{"compound": "orthorhombic Sn2Se2S", "space_group": "Cmc2_1", "method": "DFT-HSE06", "theoretical band gap including spin-orbit coupling [eV]": 0.00}
{"compound": "orthorhombic Hf3MgN", "space_group": "Cmcm", "method": "DFT-r2SCAN", "theoretical band gap including spin-orbit coupling [eV]": 0.00}
{"compound": "rhombohedral Hf7Cu4S16", "space_group": "R-3m", "method": "DFT-HSE06", "theoretical band gap including spin-orbit coupling [eV]": 0.92}
{"compound": "tetragonal Zn4MoHf5", "space_group": "P4/mmm", "method": "DFT-r2SCAN", "theoretical band gap including spin-orbit coupling [eV]": 0.00}
{"compound": "SrGa2.5Al1.5O7", "space_group": "C2/c", "system": "disordered solid solution", "method": "DFT-HSE06", "theoretical band gap including spin-orbit coupling [eV]": 4.75, "theoretical band-gap bowing [eV]": 0.25}
{"compound": "CdS0.886Se0.114", "space_group": "P6_3mc", "system": "disordered solid solution", "method": "DFT-HSE06", "theoretical band gap including spin-orbit coupling [eV]": 2.09, "theoretical band-gap bowing [eV]": 0.26, "optical bowing coefficient including spin–orbit interaction [eV]": 0.48}
{"compound": "ErAu3Al7", "space_group": "R-3c", "method": "DFT-r2SCAN", "remark": "4f levels left out", "theoretical band gap including spin-orbit coupling [eV]": 0.00}
{"compound": "monoclinic PtZn2K3O6", "space_group": "C2/m", "method": "DFT-r2SCAN", "theoretical band gap including spin-orbit coupling [eV]": 0.00}
{"compound": "trigonal Al2Zn2ScAc", "space_group": "P-3m1", "method": "DFT-r2SCAN", "theoretical band gap including spin-orbit coupling [eV]": 0.00}
{"compound": "orthorhombic GaAu4Hf", "space_group": "Cmmm", "method": "DFT-r2SCAN", "theoretical band gap including spin-orbit coupling [eV]": 0.00}
{"compound": "monoclinic Pd2Ni2Zr2HfP4", "space_group": "Pm", "method": "DFT-r2SCAN", "theoretical band gap including spin-orbit coupling [eV]": 0.00}
{"compound": "SnO1.881S0.119", "space_group": "P4_2/mnm", "system": "disordered solid solution", "method": "DFT-HSE06", "theoretical band gap including spin-orbit coupling [eV]": 1.70}
{"compound": "monoclinic PtPd8As2", "space_group": "C2/m", "method": "DFT-r2SCAN", "theoretical band gap including spin-orbit coupling [eV]": 0.00}
{"compound": "tetragonal PtY2N2", "space_group": "I4/mmm", "method": "DFT-HSE06", "theoretical band gap including spin-orbit coupling [eV]": 0.00}
{"compound": "orthorhombic Ga4IrSc", "space_group": "Cmcm", "method": "DFT-r2SCAN", "theoretical band gap including spin-orbit coupling [eV]": 0.00}
{"compound": "tetragonal IrRh3Ca2Sb4", "space_group": "P-4m2", "method": "DFT-r2SCAN", "theoretical band gap including spin-orbit coupling [eV]": 0.00}